Computed values

At the SevenNet-l3i5 (machine-learned potential) level, SrLaPSe (No. 160) shows a cell volume V (hexagonal axes) of 356.3 Å³ and a number of formula units Z of 3.
At the GGA-PBE level, Sc₃AlGaN₅ (No. 44) shows a cell volume V of 211.4 Å³ and a number of atoms in the cell of 20.
At the r²SCAN level, lutetium carbodiimide (No. 167) shows a cell volume V (hexagonal axes, 66 atoms) of 1003 Å³ and a volume per atom of 15.19 Å³.
At the r2SCANh level, Mg15HgZn8Se16S8 (P1) shows a cell volume V of 1148 Å³ and a number of atoms in the cell of 48.
According to GFN1-xTB (tight binding), AlB₃N₄ (No. 6) has a cell volume V (8 atoms) of 64.39 Å³.
At the r²SCAN level, MoCr₂C₂ (No. 63) shows a cell volume V (20 atoms) of 206.2 Å³.
At the rev-vdW-DF2 level, TlMoBr₄ (No. 5) shows a cell volume V (Z = 4) of 708.7 Å³.
At the r²SCAN level, TiNbMo3Al3 (Pmm2) shows a cell volume V of 125.7 Å³ and a number of atoms in the cell of 8.